crystal & symmetry & functional & result \\
\hline
Ca2Sc2CBi2 & I4/mmm & DFT-r2SCAN & magnitude of the Bi quadrupole coupling constant 43.4 MHz; frequency of the uppermost Bi NQR line 7.24 MHz \\
ZnBeI$_{4}$ (zinc beryllium iodide) & I222, #23 & r2SCAN+rVV10 & magnitude of the Be quadrupole coupling constant 0.064 MHz; frequency of the uppermost Be NQR line 0.032 MHz; V$_{zz}$ at the I nucleus -37.4 ×10²¹ V/m²; (V$_{xx}$ − V$_{yy}$)/V$_{zz}$ at the I site 0.13; magnitude of the I quadrupole coupling constant 621 MHz; frequency of the uppermost I NQR line 186 MHz \\